Crystal & Space group & System & Functional & Result \\
\hline
InAsS$_3$ & Cmc2$_1$, No. 36 & n-type carriers & HSE06 + spin-orbit coupling & Seebeck coefficient at 900 K (doping 1e+18 per cm³) -606 μV/K; Seebeck coefficient at 900 K (doping 1e+19 per cm³) -409 μV/K; Seebeck coefficient at 900 K (doping 1e+20 per cm³) -223 μV/K; Seebeck coefficient at 900 K (doping 1e+21 per cm³) -96 μV/K \\
CsRbNa$_2$Cd$_2$O$_4$ & Cm, No. 8 & - & DFT-r2SCAN & static dielectric constant 12.2 \\